First-principles data

[HSE06] ZnGaInO4 [P2/m, no. 10], vacancy–tin defect pair (VIn–SnGa), long-range-ordered alloy (remark: the host may rearrange around Sn_Ga–v_In(+1); Sn_Ga–v_In(0) can rearrange into a lower defect; Sn_Ga–v_In can rearrange into a lower defect): metastable transition level above valence band (+1/0) = 1.27 eV, metastable transition level below conduction band (+1/0) = 1.71 eV
[HSE06] ferroelectric orthorhombic HfO2, hydrogen in an interstitial position (H_i): metastable transition level above valence band (+1/0) = 5.48 eV, metastable transition level below conduction band (+1/0) = 0.60 eV, metastable transition level above valence band (0/-1) = 2.63 eV, metastable transition level below conduction band (0/-1) = 3.45 eV
[HSE06] wurtzite GaN [P6_3mc, no. 186], gallium–scandium defect pair (Ga_i–Sc_Ga) (remark: Sc_Ga–Ga_i(+3) has rearranged away from the named sites): metastable transition level above valence band (+3/+2) = 2.63 eV, metastable transition level below conduction band (+3/+2) = 0.56 eV
[r²SCAN] HfZrO4 [Pc], Sr on Hf's site next to Ta on Hf's site, an ordered alloy (remark: some electrons of Sr_Hf–Ta_Hf(-5) may be the host's own; Sr_Hf–Ta_Hf(-5) may not be converged): metastable transition level above valence band (-4/-5) = 4.52 eV